When selenium on the bromine site (4-fold site) in orthorhombic Br3 Cu2 Rb1 (Cmcm, no. 63) (site fraction 1/12) is calculated with r²SCAN, the net spin moment of the cell is 1 μB and the largest spin moment on one atom is 0.153 μB.
We ran HLE16 on cerium on the scandium site in 2H-ScCuO2 (site fraction 1/8) and found that its net spin moment of the cell is 1.003 μB and its largest spin moment on one atom is 1.101 μB.